DFT results

crystal	space group	method	remark	result
Mo6Fe7	No. 166	PBE	-	unit cell volume (hexagonal axes, Z = 3) 504.7 Å³
InGaAl2P4	No. 25	PET-MAD-S 1.6 (machine-learned potential)	-	unit cell volume 173.1 Å³; number of atoms in the cell 8
IF3	Cmc21	PBEsol+D3	doubtful	unit cell volume (16 atoms) 258.8 Å³
cubic antiperovskite Ca3NSb	-	PBE	-	unit cell volume (5 atoms) 115.8 Å³
Ti3Te2Se	No. 12	r2SCAN+D3(BJ)	-	unit cell volume (24 atoms) 509.1 Å³; volume per atom 21.21 Å³
Nb3Co3Al2	No. 155	N12	-	unit cell volume (hexagonal axes) 335.2 Å³; number of atoms in the cell 24
AlB2-type NbB2	No. 191	PBEsol	-	unit cell volume 27.30 Å³; number of atoms in the cell 3; volume per atom 9.099 Å³
YHg	No. 166	LDA	-	unit cell volume (hexagonal axes) 154.7 Å³; number of formula units Z 3